First-principles data

Calculations on NiAs-type CoSe (P63/mmc, hexagonal) with DFT (r2SCAN) yield a log moment slope with log volume of 1.55 and a hydrostatic bulk modulus of 97.9 GPa.

Calculations on Cu3MnSe4 (I-42m, tetragonal) with DFT (r2SCAN) yield a log moment slope with log volume of 0.93 and a hydrostatic bulk modulus of 65.6 GPa.

With DFT (r2SCAN), we obtain for MnAu4Zn5 (P4/mmm, tetragonal) a log moment slope with log volume of 0.50 and a hydrostatic bulk modulus of 123 GPa.

With DFT (r2SCAN), we obtain for L21 Co2FeAl a log moment slope with log volume of 0.43 and a hydrostatic bulk modulus of 203 GPa.

Calculations on La2FeC4 (Ibam, orthorhombic) with DFT (r2SCAN) yield a log moment slope with log volume of 2.28 and a hydrostatic bulk modulus of 104 GPa.

With DFT (r2SCAN), we obtain for CoFeTi4S8 (P-1, triclinic) a log moment slope with log volume of 2.27 and a hydrostatic bulk modulus of 74.5 GPa.

Calculations on Mn2FePd8 (C2/m, monoclinic) with DFT (r2SCAN) yield a log moment slope with log volume of 0.32 and a hydrostatic bulk modulus of 164 GPa.

Calculations on Y3GaN (Cmcm, orthorhombic) with DFT (r2SCAN) yield a log moment slope with log volume of -0.53 and a hydrostatic bulk modulus of 85.9 GPa.